Computed values

We ran r2SCAN on Zr₂RuGa₃ intermetallic (P6₃/mmc) and found that its absorption of a small sphere in water (400 to 700 nm) is 12 μm²/μm³ and its absorption of a small sphere in water (700 to 1350 nm) is 4.2 μm²/μm³.

We ran r2SCAN on B₃GaP₄ (P3m1) and found that its lowest optical phonon at the zone centre (negative if imaginary) is 99.52 cm⁻¹.

When C₁₅H₁₁I₂MnN₃ (C2/c) is calculated with r²SCAN+rVV10 shifted to the HSE06 gap, the refractive index at 589 nm (at 57° from c) is 1.68, the refractive index at 589 nm (along b) is 2.06 and the refractive index at 589 nm (at 19° from a) is 2.08.

When BaCaZnSn intermetallic (F4̄3m) is calculated with r2SCAN, the volume is 31.9 Å³/atom.

When Mn₂Sn intermetallic (P6₃/mmc) is calculated with r2SCAN, the bulk modulus is 69 GPa.

We ran r2SCAN on Mn₂Co₃Ga intermetallic (Cmmm) and found that its volume is 11.5 Å³/atom.

We ran r²SCAN+rVV10 with HSE06 band edges on AgMg (110)/Sr₂TiO₄ (001) (K2NiF4 structure) and found that its electron barrier is 0.37 eV.

We ran r²SCAN shifted to the HSE06 gap on InOF (Pbcm) and found that its refractive index at long wavelengths is 1.81, its electronic permittivity is 3.27, its refractive index at 589 nm is 1.85, its birefringence at long wavelengths is 0.062, its birefringence at 589 nm is 0.074 and its Abbe number is 26.